Computed values

According to r2SCAN+rVV10, Ba$_{3}$Bi$_{2}$ [R-3c] has an average electron effective mass of 0.21 m_e.